DFT-r2SCAN predicts that tetragonal Sr4Pd4Si in P4_2/n has an energy above hull of 73 meV/atom, a cohesive energy of 3.75 eV/atom, a states at Fermi level of 0.45 per eV per atom, an unenhanced Sommerfeld coefficient of 9.63 mJ/(mol K²) and a density of 5.56 g/cm³.

DFT-r2SCAN gives tetragonal Ag3AuZn4 in I4/mmm an energy above hull of 19 meV/atom, a cohesive energy of 2.33 eV/atom, a states at Fermi level of 0.22 per eV per atom, an unenhanced Sommerfeld coefficient of 4.16 mJ/(mol K²), a density of 10.44 g/cm³ and a formation energy with spin-orbit coupling of -0.090 eV/atom.

DFT-r2SCAN predicts that MgRh2Ge2 in I4/mmm has an energy above hull of 76 meV/atom, a cohesive energy of 4.58 eV/atom, a states at Fermi level of 0.34 per eV per atom, an unenhanced Sommerfeld coefficient of 4.05 mJ/(mol K²) and a density of 7.39 g/cm³.

DFT-r2SCAN predicts that LaNiGa2 in R-3m has an energy above hull of 61 meV/atom, a cohesive energy of 4.18 eV/atom, a states at Fermi level of 0.60 per eV per atom, an unenhanced Sommerfeld coefficient of 5.64 mJ/(mol K²) and a density of 6.99 g/cm³.

DFT-r2SCAN gives monoclinic Sc8Pd2Pt in C2/m an energy above hull of 27 meV/atom, a cohesive energy of 4.81 eV/atom, a states at Fermi level of 0.70 per eV per atom, an unenhanced Sommerfeld coefficient of 18.1 mJ/(mol K²), a density of 5.52 g/cm³ and a formation energy with spin-orbit coupling of -0.619 eV/atom.

DFT-r2SCAN gives cubic BaSrPt4 in F-43m an energy above hull of 16 meV/atom, a cohesive energy of 5.31 eV/atom, a states at Fermi level of 0.63 per eV per atom, an unenhanced Sommerfeld coefficient of 8.94 mJ/(mol K²), a density of 13.5 g/cm³ and a formation energy with spin-orbit coupling of -0.846 eV/atom.

DFT-r2SCAN gives monoclinic Y4CoRu in C2/c an energy above hull of 72 meV/atom, a cohesive energy of 4.75 eV/atom, a states at Fermi level of 0.72 per eV per atom, an unenhanced Sommerfeld coefficient of 10.20 mJ/(mol K²) and a density of 5.78 g/cm³.

DFT-r2SCAN gives La3Mg2Pt3In in Amm2 an energy above hull of 0.0 meV/atom, a cohesive energy of 4.86 eV/atom, a states at Fermi level of 0.67 per eV per atom, an unenhanced Sommerfeld coefficient of 14.22 mJ/(mol K²), a density of 9.06 g/cm³ and a formation energy with spin-orbit coupling of -0.991 eV/atom.